Simulation summary

[r²SCAN+rVV10] orthorhombic intermetallic Ca2Bi3 in Immm, #71: interband ε2 (0.5 eV) = 8.2, interband ε2 (0.75 eV) = 8.8, interband ε2 (1 eV) = 7.3, interband ε2 (1.25 eV) = 8.6, interband ε2 (1.5 eV) = 10, interband ε2 (2 eV) = 17
[DFT-r2SCAN] orthorhombic LiBaGe2 (lithium barium germanide) in Pnma, #62: interband ε2 (3 eV) = 13, interband ε2 (5 eV) = 7.6
[r²SCAN+rVV10] zinc-blende HgSe in F-43m: interband ε2 (0.5 eV) = 4.9, interband ε2 (0.75 eV) = 4.5, interband ε2 (1 eV) = 4.5, interband ε2 (1.25 eV) = 4.5, interband ε2 (1.5 eV) = 4.7, interband ε2 (2 eV) = 6.1
[DFT-r2SCAN] rock salt AmN: interband ε2 (0.5 eV) = 9.8, interband ε2 (0.75 eV) = 7.2, interband ε2 (1 eV) = 11, interband ε2 (1.25 eV) = 9.2, interband ε2 (1.5 eV) = 6.3, interband ε2 (2 eV) = 3.7
[DFT-r2SCAN] Ag3Au in Pmmn: interband ε2 (3 eV) = 3.5, interband ε2 (5 eV) = 3.9
[DFT-r2SCAN] hexagonal intermetallic Sc2In in P-62m, #189: interband ε2 (3 eV) = 9.1, interband ε2 (5 eV) = 5.8
[DFT-r2SCAN] tetragonal intermetallic IrCuSn4 in I41/amd, #141: interband ε2 (0.5 eV) = 52, interband ε2 (0.75 eV) = 47, interband ε2 (1 eV) = 44, interband ε2 (1.25 eV) = 39, interband ε2 (1.5 eV) = 31, interband ε2 (2 eV) = 31
[DFT-r2SCAN] cubic ThB6 (thorium boride) in Pm-3m, #221: interband ε2 (0.5 eV) = 11, interband ε2 (0.75 eV) = 3.4, interband ε2 (1 eV) = 2.0, interband ε2 (1.25 eV) = 3.5, interband ε2 (1.5 eV) = 4.3, interband ε2 (2 eV) = 5.2
[DFT-r2SCAN] Hf2ZrRh in P4/mmm: interband ε2 (3 eV) = 11, interband ε2 (5 eV) = 10
[r²SCAN+rVV10] monoclinic Cu2ZrTe3 (copper zirconium telluride) in C2/m, #12: interband ε2 (3 eV) = 9.5, interband ε2 (5 eV) = 9.3
[DFT-r2SCAN] tetragonal Ba2MgAg3As4 (barium magnesium silver arsenide) in P-4m2, #115: interband ε2 (0.5 eV) = 13, interband ε2 (0.75 eV) = 6.7, interband ε2 (1 eV) = 4.4, interband ε2 (1.25 eV) = 3.8, interband ε2 (1.5 eV) = 3.5, interband ε2 (2 eV) = 6.5
[DFT-r2SCAN] cubic intermetallic ZrRuRhIn in F-43m, #216: interband ε2 (3 eV) = 22, interband ε2 (5 eV) = 11